Rb3PdMnO4 (space group Cmcm); PBE+U; unit cell volume: 723.6 Å³; number of atoms in the cell: 36
Cs<sub>2</sub>RbInI<sub>4</sub> (space group P2/m, No. 10); mBEEF; conventional cell volume: 437.0 Å³; number of atoms in the cell: 8
Ca<sub>4</sub>P<sub>2</sub>O (space group I4/mmm, No. 139); r2SCAN+rVV10; cell volume V (Z = 2): 299.9 Å³; volume per atom: 21.42 Å³
Ta<sub>2</sub>V<sub>4</sub>AsP<sub>5</sub> (space group Cm, No. 8); PBEsol; unit cell volume: 337.5 Å³; number of formula units Z: 2; volume per atom: 14.06 Å³
KNi<sub>2</sub>P<sub>2</sub> (space group I4/mmm, No. 139); PBE; unit-cell volume (Z = 2): 189.7 Å³
BeCd<sub>2</sub>HgS<sub>4</sub> (space group Pm, No. 6); revPBE; cell volume V: 187.7 Å³; number of atoms in the cell: 8
LuNi<sub>2</sub> Laves phase; PBEsol; volume of the conventional unit cell: 338.8 Å³; number of atoms in the cell: 24; volume per atom: 14.12 Å³
NiRh<sub>2</sub> (space group P6<sub>3</sub>/mmc, No. 194); r2SCAN; unit cell volume: 78.06 Å³; number of formula units Z: 2
Ba2LaTi3H3O6 (space group P4/mmm); r2SCAN; unit cell volume: 189.6 Å³; number of formula units Z: 1
Hg3ZnSe2S2 (space group Pm); LDA; volume of the unit cell: 198.1 Å³; number of formula units Z: 1
CaNi<sub>3</sub>ZnAl (space group P2/m, No. 10); HISS; unit-cell volume (6 atoms): 88.94 Å³
ilmenite (iron(II) titanate); rev-vdW-DF2; unit cell volume (hexagonal axes, Z = 6): 309.0 Å³
TiSi (titanium monosilicide) (space group P6<sub>3</sub>/mmc, No. 194); MACE-MPA-0 (machine-learned potential); cell volume: 82.61 Å³; number of formula units Z: 2
Ba<sub>4</sub>Mn<sub>4</sub>Sn<sub>3</sub>Ge (space group I4mm, No. 107); PBEsol (remark: not the ground state); conventional cell volume: 668.6 Å³; number of formula units Z: 2
MgPb<sub>2</sub>ZnS<sub>4</sub> (space group I-4, No. 82); PBEsol; unit cell volume: 424.8 Å³; number of formula units Z: 2; volume per atom: 26.55 Å³
CoTiO3 (space group R3c); r2SCAN+U; cell volume (hexagonal axes): 309.0 Å³; number of atoms in the cell: 30
TiMo<sub>5</sub> (space group P-1, No. 2); PBEsol; volume of the conventional unit cell: 91.61 Å³; number of atoms in the cell: 6; volume per atom: 15.27 Å³
Co<sub>2</sub>Pt<sub>3</sub>Ni<sub>2</sub> (space group I4mm, No. 107); PET-OMat-S (machine-learned potential); volume of the conventional unit cell (Z = 2): 182.4 Å³
CrCo<sub>2</sub>Ir (space group P4/mmm, No. 123); r2SCAN; unit-cell volume: 49.08 Å³; number of atoms in the cell: 4; volume per atom: 12.27 Å³
V<sub>7</sub>Cr (space group I4/mmm, No. 139); HSE12s; unit cell volume (16 atoms): 203.0 Å³; volume per atom: 12.69 Å³
In2BiP (space group P-4m2); r2SCAN; conventional cell volume: 126.5 Å³; number of atoms in the cell: 4
Na<sub>3</sub>Ag<sub>2</sub>AuF<sub>6</sub> (space group C2/m, No. 12); HSE06; unit cell volume (24 atoms): 383.7 Å³
SnGe<sub>2</sub>Si<sub>3</sub>N<sub>8</sub> (space group C2/m, No. 12); PET-OMat-S (machine-learned potential); unit cell volume: 276.0 Å³; number of formula units Z: 2
SrTiO<sub>3</sub> (strontium titanate) (space group R3m, No. 160); LDA; unit cell volume (hexagonal axes): 172.8 Å³; number of formula units Z: 3
Cu<sub>4</sub>ZnHgSn<sub>2</sub>Se<sub>6</sub>Te<sub>2</sub> (space group Cm, No. 8); r2SCAN; unit cell volume: 808.4 Å³; number of atoms in the cell: 32
ordered Cd<sub>0.5</sub>Zn<sub>0.5</sub>Te (space group P3m1, No. 156); r2SCAN; volume of the conventional unit cell (4 atoms): 127.4 Å³
BaAg2SiS3Se (space group P1); PBEsol; conventional cell volume (Z = 1): 183.6 Å³; volume per atom: 22.95 Å³
Ba<sub>2</sub>OPo (space group P4/nmm, No. 129); PET-MAD-S 1.6 (machine-learned potential); cell volume: 261.8 Å³; number of atoms in the cell: 8
BiSBr (bismuth sulfobromide) (space group P2<sub>1</sub>/m, No. 11); r2SCAN+D4+SOC; volume of the conventional unit cell (Z = 2): 183.4 Å³
MgGa<sub>2</sub>HfO<sub>6</sub> (space group R3, No. 146); HSE06; cell volume V (hexagonal axes): 314.0 Å³; number of atoms in the cell: 30
Sm<sub>2</sub>MnRhO<sub>6</sub> (space group P2<sub>1</sub>/c, No. 14); r2SCAN; unit-cell volume (Z = 2): 235.0 Å³
Na<sub>3</sub>AuI<sub>4</sub> (space group R-3m, No. 166); r2SCAN+D3(BJ)-ATM; conventional cell volume (hexagonal axes, 24 atoms): 752.5 Å³; volume per atom: 31.36 Å³